r2SCAN+D4 gives Cl2Hg7O6 (No. 2) a density of 9.08 g/cm³.

PET-OMat corrected by r2SCAN, by heating in classical dynamics gives O3U (No. 62) (temperature: 1200) a temperature of its mean structure's first change of symmetry in dynamics under a potential corrected by DFT of 488 K.

DFT-r2SCAN predicts that BLi (No. 166) has a resistivity at 300 K of 22.7 μΩ cm.

DFT-PBE gives Li2S3Zr (No. 12) an energy of formation of -1.50 eV per atom.